First-principles data

1. Ba₂Mg₆In₃ (P6̄2m, #189): DFT (r2SCAN) shortest Mg–In distance 2.90 angstrom, shortest Ba–In distance 3.71 angstrom
2. NH₄NiWSe₄ (P1, #1): r2SCAN+rVV10 shortest N–H distance 1.03 angstrom, shortest Ni–Se distance 2.33 angstrom, shortest W–Se distance 2.33 angstrom
3. Rb₃Ag₂MgBr₉ (P3̄m1, #164): r2SCAN+rVV10 shortest Mg–Br distance 2.64 angstrom, shortest Ag–Br distance 2.65 angstrom, shortest Rb–Br distance 3.73 angstrom
4. PtBi₄ (I4₁/a, #88): r2SCAN+rVV10 shortest Pt–Bi distance 2.91 angstrom
5. Cs₂HgSn₃Se₈ (P2₁2₁2₁, #19): r2SCAN+rVV10 shortest Sn–Se distance 2.48 angstrom, shortest Hg–Se distance 2.66 angstrom, shortest Cs–Se distance 3.63 angstrom
6. In₄P₆N₁₂S (Cm, #8): DFT (r2SCAN) shortest P–N distance 1.59 angstrom, shortest In–N distance 2.13 angstrom, shortest In–S distance 2.39 angstrom
7. YbZnGaAl₂ (I4mm, #107): DFT (r2SCAN) shortest Zn–Ga distance 2.41 angstrom, shortest Zn–Al distance 2.55 angstrom, shortest Yb–Ga distance 3.12 angstrom
8. Fe₃TeO₈ (P2, #3): r2SCAN+U shortest Fe–O distance 1.84 angstrom, shortest Te–O distance 1.91 angstrom
9. FeZn₈ (Immm, #71): DFT (r2SCAN) shortest Fe–Zn distance 2.59 angstrom, Zn–Zn nearest-neighbor distance 2.61 angstrom
10. rubidium dichromate (P1̄, #2): DFT (r2SCAN) shortest Cr–O distance 1.60 angstrom, shortest Rb–O distance 2.85 angstrom
11. Ba₂MgZn₃Al₄ (P4̄m2, #115): DFT (r2SCAN) shortest Zn–Al distance 2.68 angstrom, shortest Mg–Al distance 2.76 angstrom, shortest Ba–Zn distance 3.48 angstrom
12. CrPa(PO₄)₂ (C2/m, #12): r2SCAN+U shortest P–O distance 1.51 angstrom, shortest Cr–O distance 2.06 angstrom, shortest Pa–O distance 2.23 angstrom